We ran isotropic Eliashberg theory in r2SCAN on CaHg2Y in #225 and found that its isotropic Eliashberg T_c (r2SCAN) is 0.2 K.
When BaSn3 in #194 is calculated with isotropic Eliashberg theory in r2SCAN, the isotropic Eliashberg T_c (r2SCAN) is 2.7 K.